Simulation summary

CsRbTlBi (Imm2) / r2SCAN+rVV10 / interband transition threshold 0.63 eV / solar absorptance of an opaque sample 65 % / visible light transmittance of a 10 nm film 48 % / width of the hyperbolic region 0.00 eV / average interband ε₂ between 800 and 2500 nm 9.1
orthorhombic Sc2CO (#59) / r2SCAN meta-GGA / interband transition threshold 0.44 eV / solar absorptance of an opaque sample 66 % / visible light transmittance of a 10 nm film 46 % / width of the hyperbolic region 0.00 eV / average interband ε₂ between 800 and 2500 nm 7.9